Al2GaN3 (space group No. 9), native Al interstitial (Al_i), defect formation energy minimized over growth conditions by r2SCAN with HSE06 band edges → E_form at the VBM (q = +3) -1.18 eV, E_form at the VBM (q = +2) 2.44 eV, E_form at the VBM (q = +1) 5.76 eV, E_form at the VBM (q = 0) 9.92 eV, E_form at the VBM (q = -1) 14.59 eV
4H-GeC (space group No. 186), neutral Ge-on-C antisite (GeC) (site 1 of 2), 32-atom simulation cell by DFT (r2SCAN) → calculated largest spacing between adjacent energy levels near the Fermi level 1.223 eV, calculated energy gap between occupied and unoccupied states 1.223 eV
Ta2Bi2PbO9 (space group No. 139), using the BaBi2Ta2O9 cell parameters by hybrid DFT (HSE06) → calculated band-gap energy 2.95 eV
C3H11ClNOP (space group P-1) by r2SCAN+rVV10 → number of electrons in occupied 2p states per C atom 3.4, centroid of the occupied C 2p PDOS (E_VBM = 0) -4.23 eV, number of electrons in occupied 1s states per H atom 0.6, centroid of the occupied H 1s PDOS (E_VBM = 0) -5.09 eV, number of electrons in occupied 3p states per P atom 1.8, centroid of the occupied P 3p PDOS (E_VBM = 0) -4.50 eV